Simulation summary

## Ni₅Zn₂As in I4/mmm
DFT-PBEsol results
unit cell volume (16 atoms): 180.6 Å³

## RhAuP₂O₈ in C2/m
DFT-r2SCAN results
unit cell volume (Z = 2): 286.4 Å³

## ScCd₈Al₇Sb₈Te₈ in P1
HSEsol results
unit cell volume (Z = 1): 1006 Å³

## As₂TeS₆ in C2/m
r2SCAN+D4 results
unit cell volume: 385.6 Å³
number of atoms in the cell: 18
volume per atom: 21.42 Å³